First-principles data

Q: What does PBE+D3 give for InAgO (space group Cmme)?
A: The cell volume V (Z = 4) is 230.6 Å³ and the volume per atom is 19.22 Å³.

Q: What does PET-OMat-S (machine-learned potential) give for Sb2MnFeO6 (space group R3) (remark: not the ground state)?
A: The unit cell volume (hexagonal axes) is 407.2 Å³ and the number of atoms in the cell is 30.

Q: What does HSE06+D3 give for cadmium(II) telluride (CdTe) (space group Pnnm)?
A: The unit cell volume is 258.2 Å³ and the number of atoms in the cell is 8.

Q: What does rev-vdW-DF2 give for Pd2S3 (space group Pmmn)?
A: The unit cell volume (Z = 2) is 213.1 Å³.

Q: What does PET-OMat-S (machine-learned potential) give for Ni8As2P (space group C2/m)?
A: The conventional cell volume (22 atoms) is 256.3 Å³.

Q: What does r2SCAN give for K2TiS3 (space group Cmcm)?
A: The conventional cell volume (24 atoms) is 637.7 Å³.

Task: estimate the PBEsol result for VTaS4 (space group P21212).
Answer: conventional cell volume (12 atoms) 208.6 Å³

Q: What does r2SCAN+D4 give for Ba3Bi2TeO9 (space group P-3c1)?
A: The volume of the unit cell (30 atoms) is 491.4 Å³ and the volume per atom is 16.38 Å³.

Task: estimate the r2SCAN result for Ta2MoMn (space group Fm-3m).
Answer: unit cell volume 247.6 Å³ and number of atoms in the cell 16

Q: What does r2SCAN+rVV10 give for antifluorite sodium polonide?
A: The cell volume is 407.9 Å³ and the number of atoms in the cell is 12.

Task: estimate the r2SCAN result for Sc6ON2 (space group C2/m).
Answer: cell volume 283.9 Å³ and number of atoms in the cell 18

Q: What does PBE give for Zr2Ta3OsSi2 (space group P4/mmm)?
A: The cell volume V is 288.3 Å³, the number of formula units Z is 2 and the volume per atom is 18.02 Å³.

Q: What does r2SCAN give for MgHf6N8 (space group Fm-3m)?
A: The unit cell volume (Z = 4) is 708.0 Å³.

Task: estimate the HSE06 result for MgPbP2 (space group I-42d).
Answer: unit cell volume (Z = 4) 419.3 Å³ and volume per atom 26.20 Å³

Task: estimate the r2SCAN+rVV10 result for CsYMnSe3 (space group Cmcm).
Answer: unit cell volume (Z = 4) 724.3 Å³

Q: What does r2SCAN+D3(BJ) give for Sc2Al3SiGe (space group P1)?
A: The cell volume is 118.6 Å³ and the number of formula units Z is 1.

Q: What does PET-OMat-S (machine-learned potential) give for PbGe (space group F-43m)?
A: The cell volume is 268.3 Å³ and the number of formula units Z is 4.

Task: estimate the r2SCAN result for AcRhPN (space group P4/nmm).
Answer: volume of the unit cell (8 atoms) 134.6 Å³

Task: estimate the r2SCAN result for wurtzite BP (space group P63mc).
Answer: volume of the conventional unit cell 46.55 Å³, number of atoms in the cell 4 and volume per atom 11.64 Å³

Task: estimate the r2SCAN+D3(BJ) result for TaW3S5Te3 (space group P3m1).
Answer: unit cell volume 250.5 Å³, number of atoms in the cell 12 and volume per atom 20.87 Å³

Q: What does r2SCAN+rVV10 give for Zn3F7 (space group Cmmm)?
A: The unit cell volume (20 atoms) is 258.6 Å³.

Q: What does r2SCAN give for MgSb4O8 (space group P-1)?
A: The cell volume (Z = 1) is 187.6 Å³.

Q: What does PBEsol give for calcium disilicide (CaSi2) (space group P4132)?
A: The cell volume is 252.6 Å³, the number of atoms in the cell is 12 and the volume per atom is 21.05 Å³.

Q: What does r2SCAN+U give for MnZrO3 (space group R3c)?
A: The volume of the conventional unit cell (hexagonal axes, 30 atoms) is 366.6 Å³.

Task: estimate the PET-OMat-S (machine-learned potential) result for Ge2BiSbTe5 (space group Cm).
Answer: conventional cell volume 598.7 Å³, number of atoms in the cell 18 and volume per atom 33.26 Å³

Task: estimate the rVV10 result for C14H8Se2 (space group P21/c).
Answer: volume of the conventional unit cell 550.0 Å³ and number of formula units Z 2

Task: estimate the r2SCAN result for SnHg3S4 (space group I-42m).
Answer: unit cell volume (16 atoms) 444.7 Å³ and volume per atom 27.79 Å³

Q: What does PET-OMat-S (machine-learned potential) give for EuZn3 (space group Fm-3m)?
A: The unit cell volume (Z = 4) is 314.6 Å³ and the volume per atom is 19.66 Å³.

Q: What does HSE06 give for Ca2Fe4B4ON (space group Cmmm) (remark: doubtful)?
A: The conventional cell volume is 269.4 Å³, the number of formula units Z is 2 and the volume per atom is 11.23 Å³.

Q: What does r2SCAN+rVV10 give for double perovskite Ba2YSbO6 (space group Fm-3m)?
A: The unit-cell volume is 594.4 Å³, the number of formula units Z is 4 and the volume per atom is 14.86 Å³.

Q: What does PBEsol give for Al3P2As (space group Cc)?
A: The unit cell volume is 509.8 Å³ and the number of formula units Z is 4.

Q: What does PBEsol give for Au3Sn2Bi (space group P21/m)?
A: The conventional cell volume is 279.1 Å³ and the number of formula units Z is 2.